At the diffusion Monte Carlo on cohesion (with LDA's fixed nodes, against r²SCAN) level, tetragonal Be5Te3Se2 (space group I-4m2) shows a diffusion Monte Carlo correction to the cohesive energy of -0.10 eV per atom.